DFT results

* monoclinic Si$_{2}$O$_{7}$S in C2: hybrid DFT (HSE06) total spin moment per formula unit 0.00 μB
* triclinic NaAgSn$_{2}$F$_{10}$·2H$_{2}$O in P1: DFT (r2SCAN) total spin moment per formula unit 0.00 μB
* tetragonal SnCdSrS$_{4}$ in I-4: DFT (r2SCAN) total spin moment per formula unit 0.00 μB
* tetragonal BaB$_{2}$C$_{2}$ in I4/mcm: DFT (r2SCAN) total spin moment per formula unit 0.00 μB
* antifluorite Rb2Se in Fm-3m: DFT (r2SCAN) total spin moment per formula unit 0.00 μB
* Pb3Bi3InTe8 in R-3m: r2SCAN+rVV10 total spin moment per formula unit 0.00 μB
* cubic SnPdRhSc in F-43m: DFT (r2SCAN) total spin moment per formula unit 0.00 μB
* tetragonal SnPt$_{6}$Sc in P4/mmm: DFT (r2SCAN) total spin moment per formula unit 0.00 μB
* orthorhombic CrScB$_{4}$ in Pbam: DFT (r2SCAN) total spin moment per formula unit 0.00 μB
* NaAgPuBr6 in P-31c: r2SCAN+rVV10 total spin moment per formula unit 4.00 μB
* trigonal Zr$_{2}$BaSi$_{8}$N$_{14}$ in P3m1: DFT (r2SCAN) total spin moment per formula unit 0.00 μB
* orthorhombic GaAu$_{3}$O$_{4}$ in Cmmm: DFT (r2SCAN) total spin moment per formula unit 0.00 μB